Calculated properties

r2SCAN gives a (100) slab of Ni4Ca3Si4 (I-43m, No. 217) (no spin) a surface energy of 1.36 J/m2.

BLYP predicts that a (110) slab of rock-salt RuH (9.8 Å film) (remark: doubtful: it includes the strain energy of another functional's geometry) has a surface energy of 1.46 J/m2.

r²SCAN+rVV10 gives the (210) surface of rock-salt SrSe (Fm-3m) (ending in SrSe over SrSe) a surface energy of 0.77 J/m2.

r2SCAN gives a (213) slab of CoCrHf (Amm2, No. 38) a surface energy of 2.30 J/m2.